Calculated properties

* IrIn31Sb32 [Cm], (30-1) surface: DFT (r2SCAN) Ead (intact CH₄, r2SCAN) -0.09 eV